Simulation summary

According to DFT (PBEsol), GaNiZr (space group P6_3/mmc) has a volume of the unit cell of 92.64 Å³ and a number of atoms in the cell of 6.
At the DFT (r2SCAN) level, Nb2MgO6 (space group P4_2/mnm) shows a unit cell volume of 205.0 Å³ and a number of atoms in the cell of 18.
At the GFN1-xTB (tight binding) level, GeSi3 (space group P3m1) shows a conventional cell volume of 90.24 Å³, a number of formula units Z of 1 and a volume per atom of 22.56 Å³.
According to PET-OMAD-S (machine-learned potential), Mg4HgSSe4 (space group R3m) has a unit cell volume (hexagonal axes) of 777.7 Å³ and a number of atoms in the cell of 30.
According to HSE06+D3, InSiTe3 (space group R-3) has a unit-cell volume (hexagonal axes, 30 atoms) of 868.2 Å³.
At the r2SCAN+rVV10 level, Al2FeZnTe6 (space group R-3m) shows a cell volume V (hexagonal axes, Z = 3) of 852.6 Å³ and a volume per atom of 28.42 Å³.
According to MACE-MPA-0 (machine-learned potential), Co3PtCu2 (space group Amm2) has a unit cell volume (Z = 2) of 145.9 Å³.
According to EAM (force field), AgAu3 (space group I4/mmm) has a cell volume V of 134.4 Å³, a number of formula units Z of 2 and a volume per atom of 16.80 Å³.
At the DFT (r2SCAN) level, Al2SiO5 (space group C2/c) shows a unit cell volume (32 atoms) of 290.2 Å³ and a volume per atom of 9.070 Å³.
According to DFT (r2SCAN), Zr4PtGa3 (space group Amm2) has a unit cell volume (16 atoms) of 307.5 Å³ and a volume per atom of 19.22 Å³.
According to DFT (PBEsol), Pb2SSe (space group R-3m) has a unit-cell volume (hexagonal axes, 12 atoms) of 324.4 Å³.
According to DFT (r2SCAN), Ga6Ag2Pd (space group P-3m1) has a volume of the unit cell of 167.7 Å³ and a number of formula units Z of 1.
According to DFT (r2SCAN), 4H-AlN (space group P63mc) has a unit cell volume of 83.36 Å³ and a number of formula units Z of 4.
At the DFT (r2SCAN) level, GaInAg2Te4 (space group I-4) shows a cell volume of 518.1 Å³, a number of atoms in the cell of 16 and a volume per atom of 32.38 Å³.
According to DFT (r2SCAN), ZnCd2Se3 (space group Imm2) has a cell volume V of 319.7 Å³, a number of formula units Z of 2 and a volume per atom of 26.64 Å³.
According to MACE-MPA-0 (machine-learned potential), In3Zr6C2As (space group Cm) has a volume of the unit cell of 473.4 Å³ and a number of atoms in the cell of 24.
At the optB86b-vdW level, Rb4O (space group Cmmm) shows a volume of the unit cell of 509.7 Å³ and a number of atoms in the cell of 10.
According to DFT (r2SCAN), Mo2AuN (space group P-3m1) has a volume of the unit cell (Z = 2) of 106.6 Å³ and a volume per atom of 13.32 Å³.
At the DFT (r2SCAN) level, BaCu3Ga5 (space group P21/m) shows a volume of the unit cell (72 atoms) of 1271 Å³.
At the MACE-MPA-0 (machine-learned potential) level, Te (space group Pm-3m) shows a conventional cell volume (1 atom) of 32.62 Å³.
According to r2SCAN+U+rVV10, IrCoKCl6 (space group C2) has a unit-cell volume (18 atoms) of 458.5 Å³ and a volume per atom of 25.47 Å³.
At the DFT (PBE) level, Al4CdMgS8 (space group F-43m) shows a unit cell volume of 1094 Å³ and a number of formula units Z of 4.
At the PET-OMAD-S (machine-learned potential) level, Al2AgRu2Ti (space group Cmmm) shows a unit-cell volume (12 atoms) of 169.3 Å³.
According to SevenNet-0 (machine-learned potential), Al3PtZr2 (space group P3m1) has a conventional cell volume (Z = 1) of 109.7 Å³.
According to r2SCANh, Hf5CrBa24O36 (space group P-1) has a cell volume V of 1189 Å³ and a number of atoms in the cell of 66.
According to optB86b-vdW, Ni6SiAs (space group P4/mmm) has a volume of the conventional unit cell of 87.91 Å³, a number of formula units Z of 1 and a volume per atom of 10.99 Å³.
According to DFT (r2SCAN), YIrAl (space group Pnma) has a cell volume V (12 atoms) of 229.1 Å³ and a volume per atom of 19.09 Å³.
At the DFT (r2SCAN) level, Hf2AlN MAX phase (space group P63/mmc) shows a cell volume of 125.0 Å³ and a number of formula units Z of 2.
According to DFT (r2SCAN), Ti4PSb3 (space group Cmmm) has a unit cell volume of 321.4 Å³ and a number of formula units Z of 2.
At the MACE-MPA-0 (machine-learned potential) level, Pt2NiCoFe2 (space group Amm2) shows a unit cell volume of 156.9 Å³ and a number of atoms in the cell of 12.
At the r2SCAN+U+rVV10 level, MoV2Cl7 (space group C2/m) shows a cell volume (Z = 4) of 904.0 Å³.
At the DFT (r2SCAN) level, SnPb6S7 (space group R-3m) shows a volume of the unit cell (hexagonal axes, Z = 3) of 1107 Å³.